DFT results

| Formula | Space group | Theory | Conventional cell volume (8 atoms) [Å³] | Volume per atom [Å³] |
|---|---|---|---|---|
| ordered Ta0.5Nb0.5P | Pmm2 | PET-OMAD-S (machine-learned potential) | 124.1 | 15.51 |